GaRu5Ti6 [No. 71]
functional: r²SCAN
per-atom electron population of the occupied Ga(4p) states: 2.7
occupied Ga 4p band centre relative to EF: -3.38 eV

MgCs2I4 [No. 139]
functional: LDA
direction-averaged optical dielectric constant: 3.442
directionally averaged long-wavelength refractive index: 1.855
Δn (ne − no): -0.044

CaBa2O2I2 [No. 139]
functional: DD-r²SCANH with spin-orbit coupling
theoretical band gap: 5.47 eV

KLaSiC4N8 [No. 18], free holes
functional: r²SCAN with spin–orbit coupling
thermopower S with 1e+18 carriers/cm³ at 600 K: 746 μV K⁻¹
thermopower S with 1e+19 carriers/cm³ at 600 K: 548 μV K⁻¹
thermopower S with 1e+20 carriers/cm³ at 600 K: 350 μV K⁻¹
thermopower S with 1e+21 carriers/cm³ at 600 K: 151 μV K⁻¹

Y3Mg3PdPtCu [P-6]
functional: r²SCAN
average atomic basin volume of yttrium from Bader analysis: 17.1 Å^3
average atomic basin volume of magnesium from Bader analysis: 8.4 Å^3
average atomic basin volume of palladium from Bader analysis: 37.2 Å^3
average atomic basin volume of platinum from Bader analysis: 39.2 Å^3
average atomic basin volume of copper from Bader analysis: 39.2 Å^3

GaK6BAs4 [No. 5]
functional: vdW-DF-C09
CBM effective mass: 0.33 m₀

Ga4Rh2NiSr [No. 166]
functional: r²SCAN
ratio of absorption cross-section to particle volume for a small sphere suspended in water at wavelengths of 400 to 700 nm: 25 μm²/μm³
ratio of absorption cross-section to particle volume for a small sphere suspended in water at wavelengths of 700 to 1350 nm: 5.2 μm²/μm³

PdEu2BaO5 [No. 127], 300 K
functional: r²SCAN
single-grain lattice thermal conductivity κl (a axis, 100 nm grain): 1.8 W/m-K
b-axis κph within one 100 nm crystallite: 1.8 W/m-K
lattice thermal conductivity along the c axis within a single 100 nm grain: 2.1 W/m-K

GaCuHf [No. 194]
functional: r²SCAN
ΔEf: -0.42 eV atom⁻¹

KYSiS4 [P21], holes
functional: r²SCAN with spin–orbit coupling
(S²σ/τ)_max at room temperature: 13 ×10¹⁰ W/(m K² s)
(S²σ/τ)_max at T = 600 K: 20 ×10¹⁰ W/(m K² s)
(S²σ/τ)_max at T = 900 K: 25 ×10¹⁰ W/(m K² s)

BiCu3Se4 [Pmn21]
functional: r²SCAN
ΔEf: -0.22 eV atom⁻¹

Rh2SmGe2 [No. 139]
functional: r²SCAN
Sm 5d partial density of states at the Fermi level per eV per Sm atom: 0.79
Rh 4d partial density of states at the Fermi level per eV per Rh atom: 0.53
Ge 4s partial density of states at the Fermi level per eV per Ge atom: 0.026
Ge 4p partial density of states at the Fermi level per eV per Ge atom: 0.27

rock-salt HoS(100) on a tetragonal Sr2TiO4(001) substrate
functional: r²SCAN+rVV10
shortest nearest-neighbor distance across the interface: 2.17 Å
interface dipole (ID): 1.22 eV

BaTi6O13 [P-1]
functional: r²SCAN
one-dimensional r.m.s. amplitude of vibration of barium atoms at 0 K: 0.040 Å
one-dimensional r.m.s. amplitude of vibration of titanium atoms at 0 K: 0.041 Å
one-dimensional r.m.s. amplitude of vibration of oxygen atoms at 0 K: 0.055 Å

AgMgYCa [No. 99]
functional: r²SCAN
DOS at the Fermi level: 0.65 per eV per atom

ZrHfS3Te [No. 156]
functional: r²SCAN+D3(BJ)
lowest zone-center optical phonon frequency (negative if imaginary): 24.94 cm^-1

Y2HfC3 [I4/mmm]
functional: MACE-MPA-0 (machine-learned potential)
lowest zone-center optical phonon frequency (negative if imaginary): -82.05 cm^-1

Sr(OH)Cl·4H2O [No. 2]
functional: HSE
theoretical band gap: 6.35 eV

CrTaC [No. 156], (11-20) plane strained biaxially by +1.5%, remaining dimensions unchanged
functional: PET-OMat-S (machine-learned potential)
lowest zone-center optical phonon frequency (negative if imaginary): 157.7 cm^-1

AgAlTeSe [Cc], electrons
functional: HSE06 with spin–orbit coupling
thermopower S with 1e+18 carriers/cm³ at room temperature: -256 μV K⁻¹
thermopower S with 1e+19 carriers/cm³ at room temperature: -95 μV K⁻¹
thermopower S with 1e+20 carriers/cm³ at room temperature: -25 μV K⁻¹

Al2GaInP4 [No. 111], +1.6% [001] uniaxial strain
functional: r²SCAN
lowest zone-center optical phonon frequency (negative if imaginary): 85.13 cm^-1

Na4CrO4 [P-1]
functional: HSE
theoretical band gap: 3.18 eV

TiLi4O4 [No. 63]
functional: r²SCAN
bandgap pressure coefficient αP: 7.5 meV/GPa
theoretical derivative of the band gap with respect to ln V: -0.64 eV
theoretical dE_g^dir/d ln V: -0.79 eV
bulk modulus (K): 85.8 GPa

Cd4S2SeTe [No. 82]
functional: r²SCAN
lowest zone-center optical phonon frequency (negative if imaginary): 43.67 cm^-1
mean κ_lat (T = 300 K): 5.140 W/m-K
phonon thermal conductivity κph in the plane normal to c at room temperature: 5.087 W/m-K
c-axis phonon thermal conductivity κph at room temperature: 5.246 W/m-K
isotropic average of the lattice thermal conductivity tensor at room temperature in the absence of isotopic disorder: 5.225 W/m-K